Computed values

Compound & Symmetry & Method & Frohlich constant for electrons & Stabilisation energy of the electron polaron [meV] & Frohlich coupling strength for holes & E$_{bind}$ of the hole polaron [meV] & Polaron-renormalised hole mass [m0] & Effective LO phonon energy ħω_LO [meV] \\
\hline
GeHfSe$_3$ & Pnma & r²SCAN+rVV10 and r²SCAN & 1.49 & 31 & 1.80 & 38 & 1.9 & 21 \\